DFT results

* Fe2MnB2 (P4/mbm, tetragonal): PBEsol+DMFT γel 77.65 mJ/(mol K²)
* TaCo2Al (110) (Fm-3m, cubic), 6.2 Å thick film: PBEsol+DMFT γel 11.312 mJ/(mol K²)
* VTiSe3Te (Cm): PBEsol+DMFT γel 25.392 mJ/(mol K²)
* Ni7Sn (P-6m2, hexagonal), keeping the Ni7Ge lattice: PBEsol+DMFT γel 79.512 mJ/(mol K²)